First-principles data

Calculations on Pt6HfO8 in Fm-3m with r²SCAN yield a net moment per formula unit of 0.00 μB. Calculations on Au<sub>2</sub>O<sub>7</sub>Se<sub>2</sub> in Pba2, No. 32 with r2SCAN+rVV10 yield a net moment of 0.00 μB/formula unit. Calculations on PbS<sub>2</sub>W in P6<sub>3</sub>/mmc, No. 194 with r²SCAN yield a magnetic moment per formula unit of 0.00 μB. With r²SCAN, we obtain for Mg26SiSe27 in Fm-3m a net magnetic moment per formula unit of 0.00 μB. With WC, we obtain for CrRh<sub>4</sub> in I4/m, No. 87 a net moment per formula unit of 1.49 μB. Calculations on Pd<sub>2</sub>SnYb in Fm-3m, No. 225 with r²SCAN yield a magnetic moment per formula unit of 0.41 μB. With r²SCAN, we obtain for Ga2SbAs in I-42d a net moment per formula unit of 0.00 μB. Calculations on CuFeMgMo in P4mm, No. 99 with GGA-PBEsol (remark: another spin order may be lower) yield a total magnetic moment of 2.35 μB/formula unit. Calculations on P<sub>3</sub>SSb<sub>4</sub> in Pm, No. 6 with r2SCAN+rVV10 yield a total spin moment of 0.00 μB/formula unit. Calculations on caesium hexafluorotitanate in P-3m1, No. 164 with r2SCAN+rVV10 yield a net magnetic moment of 0.00 μB per formula unit. Calculations on Zn2V4O9 in P1 with r2SCAN+U+rVV10 yield a total magnetic moment of 6.0 μB per formula unit. With r²SCAN, we obtain for Ti3TaN in Pm-3m a net moment per formula unit of 0.00 μB. With GGA-PBE, we obtain for NdNiGa<sub>2</sub> in No. 65 (remark: 4f moments left out) a magnetic moment of 0.00 μB/formula unit. Calculations on KCa2CuO2Cl3 in Amm2 with r²SCAN yield a total spin moment of 0.00 μB/formula unit. With GGA-PBEsol, we obtain for CoMnPt<sub>2</sub> in P3m1, No. 156 (remark: not the ground state) a net moment of 5.57 μB per formula unit. With r²SCAN, we obtain for Ag<sub>2</sub>AlGaS<sub>4</sub> in I-4, No. 82 a net moment per formula unit of 0.00 μB.